When LaSn2Sb in P4/mmm, #123 is calculated with r2SCAN+rVV10, the elastic constant C11 is 87.0 GPa, the elastic constant C12 is 58.2 GPa, the elastic constant C13 is 49.3 GPa, the elastic constant C33 is 69.1 GPa, the elastic constant C44 is 25.1 GPa and the elastic constant C66 is 47.7 GPa.

When Hf2CSe in P63/mmc is calculated with r²SCAN, the elastic constant C11 is 311 GPa, the elastic constant C12 is 86.4 GPa, the elastic constant C13 is 98.6 GPa, the elastic constant C33 is 330 GPa and the elastic constant C44 is 135 GPa.

We ran r²SCAN on Au2Pb in Fd-3m, #227 and found that its elastic constant C11 is 124 GPa, its elastic constant C12 is 81.6 GPa and its elastic constant C44 is 22.9 GPa.

When LaScGe in P4/nmm, #129 is calculated with r²SCAN, the elastic constant C11 is 112 GPa, the elastic constant C12 is 38.7 GPa, the elastic constant C13 is 38.0 GPa, the elastic constant C33 is 115 GPa, the elastic constant C44 is 36.6 GPa and the elastic constant C66 is 42.5 GPa.